KPuO2(CO3) in P63/mmc, no. 194 by DFT (r2SCAN) → spacing between the uppermost valence band and the next one of like spin 0.00 eV
Li8SiO6 in P63cm, no. 185 by DFT (r2SCAN) → ferroelectric switching barrier (upper bound) 136 meV per atom, polar well depth ΔE per atom (upper bound) 136 meV per atom, upper bound on the theoretical polarization switching field 354 MV/cm, energy of the nonpolar reference structure relative to the polar phase 136 meV per atom
CeAuGe in P63mc, no. 186 by DFT (r2SCAN) → plasma energy 0.56 eV, √⟨v_F²⟩ 1.87 ×10⁵ m/s, ρ0 × λ 339 ×10⁻¹⁶ Ω m², lowest Drude plasma frequency 0.32 eV, maximum plasma frequency 0.65 eV, electrical resistivity times electron mean free path (ρ·λ) for transport along the best axis 264 ×10⁻¹⁶ Ω m²
MgCd2Sc6Pb3 in C2/m, no. 12 by DFT (r2SCAN) → volumetric mass density 6.921 g/cm^3, avg. NN distance rNN 3.117 Å, cell parameter a 10.75 Å, length of lattice vector b 6.542 Å, cell length c 7.807 Å, conventional-cell β 94.59 degrees
KTlHg2S4 in I222, no. 23 by r2SCAN+rVV10 → K0 25 GPa
fcc Ag (110)/tetragonal RbN3 (100), fit 3 by r2SCAN+rVV10 → smallest cross-interface atomic separation 2.50 Å, interface dipole 1.25 eV
Sc4AgMg2In in R-3m by SOGGA → ΔHf -0.23 eV per atom
(221) L12 TiAl3 surface in Pm-3m, no. 221 by DFT (r2SCAN) → work function Φ 4.25 eV
NaCdGe in Imm2, no. 44 by DFT (r2SCAN) → hyperbolic window width 0.00 eV, absorptive part ε2 of the interband dielectric function averaged from 800 to 2500 nm 14
Ba3SiO in Pnma, no. 62 by r2SCAN+rVV10 → occupation n_5p per Ba atom 5.9, Ba 5p-band center vs. VBM (occupied states) -13.72 eV, occupation n_3p per Si atom 4.2, Si 3p-band center vs. VBM (occupied states) -0.79 eV, occupation n_2p per O atom 5.3, O 2p-band center vs. VBM (occupied states) -3.48 eV
TiMoN2 in P-6m2 by DFT (r2SCAN) → energy above the convex hull of competing phases 164 meV per atom, DOS at the Fermi level 0.44 per eV per atom
olivine-type NiPO4 by r2SCAN+U → rms vibrational amplitude of O in the a direction at 298 K 0.081 Å, RMS atomic displacement (O, b axis, 298 K) 0.089 Å, rms vibrational amplitude of oxygen in the c direction at 298 K 0.080 Å